SnSSe in P-3m1 by LDA => cell volume V (6 atoms) 137.8 Å³
hexagonal titanium gallium aluminum nitride (Ti$_4$GaAlN$_2$) in P$\bar{6}$m2 by r²SCAN => cell volume V (8 atoms) 103.8 Å³
cubic Hf-Ni-Au compound HfNi$_4$Au in F$\bar{4}$3m by LDA => unit-cell volume (24 atoms) 295.4 Å³
rhombohedral potassium sodium strontium iodide (K$_3$Na$_3$SrI$_8$) in R$\bar{3}$m by r2SCAN+rVV10 => unit-cell volume (hexagonal axes) 1800 Å³, number of atoms in the cell 45
1T-niobium diselenide in P$\bar{3}$m1 by rVV10 => unit cell volume (3 atoms) 67.96 Å³, volume per atom 22.65 Å³
orthorhombic manganese thorium selenide (MnThSe$_3$) in Cmcm by r²SCAN => volume of the unit cell (20 atoms) 485.0 Å³, volume per atom 24.25 Å³
Ni3ZnB in P63/mmc by r²SCAN => unit cell volume (10 atoms) 103.1 Å³
rock-salt NbC in Fm-3m by r2SCAN+SOC => cell volume 90.01 Å³, number of atoms in the cell 8
hexagonal yttrium copper germanide (Y$_4$Cu$_5$Ge$_3$) in P$\bar{6}$m2 by r²SCAN => volume of the unit cell 227.2 Å³, number of atoms in the cell 12
orthorhombic Sc$_2$S$_3$ (scandium(III) sulfide) in Fddd by r²SCAN => conventional cell volume (80 atoms) 1708 Å³
monoclinic scandium gallium nitride (Sc$_6$GaN$_7$) in C2/m by r2SCAN+rVV10 => unit cell volume 309.5 Å³, number of formula units Z 2
monoclinic strontium selenide (SrSe$_3$) in Pc by GGA-PBEsol => unit cell volume (8 atoms) 218.6 Å³